Simulation summary

SnSe in Cmcm was studied in r2SCAN+rVV10, where its mean Bader charge (Sn) equals 0.87 e and its mean Bader charge (Se) equals -0.87 e.
Sn2Rh3 in P-3m1 was studied in r2SCAN, where its mean Bader charge (Rh) equals -0.52 e and its mean Bader charge (Sn) equals 0.78 e.
Within r2SCAN, Pt4GeSi in P4/mmm is found to have a mean Bader charge (Pt) of -0.62 e, a mean Bader charge (Ge) of 0.83 e and a mean Bader charge (Si) of 1.63 e.
Bi2MgMnS4Br2 in C2/m was studied in r2SCAN, where its mean Bader charge (Bi) equals 1.37 e, its mean Bader charge (Mg) equals 1.71 e, its mean Bader charge (Mn) equals 1.30 e, its mean Bader charge (S) equals -1.03 e and its mean Bader charge (Br) equals -0.81 e.
Al2YbSe4 in Cccm was studied in r2SCAN, where its mean Bader charge (Yb) equals 1.54 e, its mean Bader charge (Al) equals 2.23 e and its mean Bader charge (Se) equals -1.50 e.
C20H8O6 in I4_1md was studied in r2SCAN+rVV10, where its mean Bader charge (C) equals 0.29 e, its mean Bader charge (H) equals 0.12 e and its mean Bader charge (O) equals -1.13 e.
Within r2SCAN, SrMg3Pt2 in C2/m is found to have a mean Bader charge (Sr) of 1.38 e, a mean Bader charge (Mg) of 1.47 e and a mean Bader charge (Pt) of -2.89 e.
Within r2SCAN, Al2Ag3Sr in Cmcm is found to have a mean Bader charge (Sr) of 1.42 e, a mean Bader charge (Ag) of -1.16 e and a mean Bader charge (Al) of 1.03 e.
Within r2SCAN+rVV10, In2MgCaCl6 in R-3 is found to have a mean Bader charge (Ca) of 1.59 e, a mean Bader charge (Mg) of 1.75 e, a mean Bader charge (In) of 0.82 e and a mean Bader charge (Cl) of -0.83 e.
Within r2SCAN+rVV10, HgCsBr3 in P3_121 is found to have a mean Bader charge (Cs) of 0.87 e, a mean Bader charge (Hg) of 0.71 e and a mean Bader charge (Br) of -0.53 e.
PtCdSr2O6 in P2_1/c was studied in r2SCAN, where its mean Bader charge (Sr) equals 1.63 e, its mean Bader charge (Cd) equals 1.35 e, its mean Bader charge (Pt) equals 1.95 e and its mean Bader charge (O) equals -1.09 e.
Within r2SCAN, NiInGe in F-43m is found to have a mean Bader charge (Ni) of -0.42 e, a mean Bader charge (In) of 0.59 e and a mean Bader charge (Ge) of -0.17 e.
Within r2SCAN+rVV10, TiNiK2Se4 in C2/c is found to have a mean Bader charge (K) of 0.84 e, a mean Bader charge (Ni) of 0.54 e, a mean Bader charge (Ti) of 1.61 e and a mean Bader charge (Se) of -0.96 e.
Within r2SCAN+rVV10, C3H15Cl3MnNO3P in P21 is found to have a mean Bader charge (N) of -1.13 e, a mean Bader charge (H) of 0.31 e, a mean Bader charge (Mn) of 1.53 e, a mean Bader charge (C) of -0.66 e, a mean Bader charge (P) of 3.22 e and a mean Bader charge (O) of -1.35 e.
Pd3NiZrHf2As4 in Pm was studied in r2SCAN, where its mean Bader charge (Hf) equals 1.74 e, its mean Bader charge (Zr) equals 1.63 e, its mean Bader charge (Ni) equals -0.17 e, its mean Bader charge (Pd) equals -0.48 e and its mean Bader charge (As) equals -0.88 e.
Within r2SCAN+U, copper germanate in P-1 is found to have a mean Bader charge (Cu) of 1.29 e, a mean Bader charge (Ge) of 2.46 e and a mean Bader charge (O) of -1.25 e.
Within r2SCAN+U, HfFe2Ba3O9 in P-3m1 is found to have a mean Bader charge (Ba) of 1.58 e, a mean Bader charge (Fe) of 1.95 e, a mean Bader charge (Hf) of 2.63 e and a mean Bader charge (O) of -1.25 e.
UK3Si2O8 in P-3m1 was studied in r2SCAN+U, where its mean Bader charge (K) equals 0.87 e, its mean Bader charge (U) equals 2.96 e, its mean Bader charge (Si) equals 3.30 e and its mean Bader charge (O) equals -1.52 e.
Ag2SrBr4 in C2/m was studied in r2SCAN+rVV10, where its mean Bader charge (Ag) equals 0.49 e, its mean Bader charge (Sr) equals 1.60 e and its mean Bader charge (Br) equals -0.64 e.
CoHfTe2 in Cmce was studied in r2SCAN+rVV10, where its mean Bader charge (Co) equals -0.32 e, its mean Bader charge (Hf) equals 1.57 e and its mean Bader charge (Te) equals -0.62 e.
Within r2SCAN, Ga2Au2AgCu2 in C2/m is found to have a mean Bader charge (Cu) of 0.05 e, a mean Bader charge (Ag) of 0.06 e, a mean Bader charge (Au) of -0.52 e and a mean Bader charge (Ga) of 0.45 e.
Within r2SCAN, RhNi2Ta in Amm2 is found to have a mean Bader charge (Ta) of 1.47 e, a mean Bader charge (Ni) of -0.35 e and a mean Bader charge (Rh) of -0.78 e.
Within r2SCAN, AlZnZr4N2 in P-6m2 is found to have a mean Bader charge (Zr) of 1.51 e, a mean Bader charge (Zn) of -1.15 e, a mean Bader charge (Al) of -0.96 e and a mean Bader charge (N) of -1.96 e.
UAc2NaSe6 in R3 was studied in r2SCAN+rVV10, where its mean Bader charge (Na) equals 0.85 e, its mean Bader charge (Ac) equals 2.06 e, its mean Bader charge (U) equals 2.02 e and its mean Bader charge (Se) equals -1.16 e.
V4PtS8 in P6_3/mmc was studied in r2SCAN, where its mean Bader charge (Pt) equals 0.42 e, its mean Bader charge (V) equals 1.43 e and its mean Bader charge (S) equals -0.77 e.
Within r2SCAN+U, Nb4Co2Ca5O18 in Pc is found to have a mean Bader charge (Ca) of 1.61 e, a mean Bader charge (Co) of 1.58 e, a mean Bader charge (Nb) of 2.84 e and a mean Bader charge (O) of -1.25 e.
In3Pd12Sc in P4/mmm was studied in r2SCAN, where its mean Bader charge (Sc) equals 1.67 e, its mean Bader charge (Pd) equals -0.35 e and its mean Bader charge (In) equals 0.85 e.
VK2SeS2 in P-1 was studied in r2SCAN+rVV10, where its mean Bader charge (K) equals 0.83 e, its mean Bader charge (V) equals 1.46 e, its mean Bader charge (Se) equals -1.01 e and its mean Bader charge (S) equals -1.06 e.
Sn2Ga2Au7Ag in I4/mmm was studied in r2SCAN, where its mean Bader charge (Ag) equals 0.27 e, its mean Bader charge (Au) equals -0.44 e, its mean Bader charge (Ga) equals 0.69 e and its mean Bader charge (Sn) equals 0.71 e.
C16H15AgN4O3S in P-1 was studied in r2SCAN+rVV10, where its mean Bader charge (Ag) equals 0.67 e, its mean Bader charge (C) equals 0.13 e, its mean Bader charge (O) equals -1.42 e, its mean Bader charge (N) equals -0.80 e, its mean Bader charge (H) equals 0.09 e and its mean Bader charge (S) equals 3.38 e.
Within r2SCAN, Zn16Nb in Cmcm is found to have a mean Bader charge (Nb) of 0.83 e and a mean Bader charge (Zn) of -0.05 e.
Within r2SCAN, Cr2GeS4 in Fd-3m is found to have a mean Bader charge (Cr) of 1.37 e, a mean Bader charge (Ge) of 0.95 e and a mean Bader charge (S) of -0.92 e.